Simulation summary

Within DFT-r2SCAN, Sr12Ag2TlIn [Cmmm, no. 65] is found to have a formation enthalpy of -0.2 eV atom⁻¹.
BaMgZnSe3 [Cmcm, no. 63] was studied in r2SCAN+rVV10, where its formation enthalpy equals -1.6 eV atom⁻¹.